Simulation summary

According to r2SCAN, ordered Ta2.5Nb2.5Ru (P2/c, no. 13) (periodic 2/2 multilayer) has a volume of 17.2 Å³/atom. At the r2SCAN level, BaLaAg2 (P4/mmm) shows an elastic constant (C11) of 50.2 GPa, an elastic constant (C12) of 29.6 GPa, an elastic constant (C13) of 26.4 GPa, an elastic constant (C33) of 55.8 GPa, an elastic constant (C44) of 13.0 GPa and an elastic constant (C66) of 19.8 GPa. According to r2SCAN, Y2Cu15Al2 (R-3m) has a reflectance (450 nm) of 60 %, a reflectance (550 nm) of 64 %, a reflectance (633 nm) of 68 % and a reflectance (650 nm) of 71 %. At the r2SCAN level, Ba2SnS4 (Ama2, no. 40) (remark: signs depend on the cell's orientation) shows a second-harmonic coefficient (d32) of -12.3 pm/V, a second-harmonic coefficient (d31) of 11.1 pm/V and a second-harmonic coefficient (d33) of -5.25 pm/V.